Calculated properties

Ni2PdCuSn4 (P-3m1, trigonal) by LAK -> density of states within about 0.2 eV of the Fermi level 0.457 states/eV per atom